Crystal & Symmetry & Method & Unit cell volume [Å³] & Number of formula units Z \\
\hline
GeSiO4 & No. 216 & AM05 & 464.8 & 4 \\